## Cs2SnPbI6 (P4/m, #83)
GGA-PBE results
volume of the unit cell (10 atoms): 498.5 Å³